DFT results

MgPbMo2O8 (I-4) / GGA-PBEsol / conventional cell volume 307.1 Å³ / number of atoms in the cell 24
PtZnAg2 (P-6m2) / SOGGA / conventional cell volume (4 atoms) 60.63 Å³ / volume per atom 15.16 Å³
Bi2WO7 (I4mm) / r²SCAN+rVV10 / conventional cell volume (Z = 2) 332.2 Å³
TaCu (P4/nmm) / GGA-PBE / conventional cell volume 61.76 Å³ / number of formula units Z 2 / volume per atom 15.44 Å³
ZnP2 (zinc diphosphide) (Pna2_1) / r²SCAN / conventional cell volume (12 atoms) 235.9 Å³
Yb6Ni3Al7O24 (R-3c) / r²SCAN+U / conventional cell volume (hexagonal axes) 2573 Å³ / number of atoms in the cell 240
LiYTe2 (I-42d) / r²SCAN+rVV10 / conventional cell volume (16 atoms) 584.5 Å³
Sn (P63/mmc) / GGA-PBEsol / conventional cell volume 278.8 Å³ / number of atoms in the cell 8
Sm4GaSbS9 (Aea2) / LAK / conventional cell volume (120 atoms) 2879 Å³
Zr2RhCu (Fm-3m) / r²SCAN / conventional cell volume (16 atoms) 280.6 Å³
C6H5Cl3Se (P-1) / r²SCAN+rVV10 / conventional cell volume (Z = 4) 807.6 Å³
SrLaAg2Bi2 (P-3m1) / r²SCAN / conventional cell volume 176.8 Å³ / number of formula units Z 1 / volume per atom 29.46 Å³
BiPd2ZrS6 (P2/m) / r²SCAN+rVV10 / conventional cell volume 1706 Å³ / number of atoms in the cell 80
Fe3Al2Si4 (Cmcm) / BEEF-vdW / conventional cell volume 449.3 Å³ / number of formula units Z 4
Ba2YNbO6 (Fm-3m) / r²SCAN / conventional cell volume 605.5 Å³ / number of atoms in the cell 40
Pt5PdGe2Si (Amm2) / r²SCAN / conventional cell volume (Z = 2) 271.5 Å³ / volume per atom 15.08 Å³
Ti6In2O (Fm-3m) / r²SCAN / conventional cell volume (Z = 4) 580.1 Å³
InAlSe3 (Cc) / r²SCAN / conventional cell volume 548.2 Å³ / number of formula units Z 4
scheelite-type BaWO4 (I41/a) / HSE / conventional cell volume (24 atoms) 407.3 Å³ / volume per atom 16.97 Å³
AuCrSnTe5 (P2/m) / r²SCAN+rVV10 / conventional cell volume (32 atoms) 913.3 Å³
PtZnSn (F-43m) / r²SCAN / conventional cell volume 234.2 Å³ / number of formula units Z 4
LaAg2 (P6/mmm) / AM05 / conventional cell volume (Z = 1) 70.35 Å³ / volume per atom 23.45 Å³
CaPtTe (I41md) / SCAN+rVV10 / conventional cell volume 290.4 Å³ / number of atoms in the cell 12 / volume per atom 24.20 Å³
corundum-type divanadium trioxide / MS-B86bl / conventional cell volume (hexagonal axes, Z = 6) 308.8 Å³